Simulation summary

GeSe<sub>2</sub>(010) slab (space group Fdd2, orthorhombic), terminated by Se over Se and Ge, from the bulk band edges; r2SCAN+rVV10; CBM depth below vacuum 4.18 eV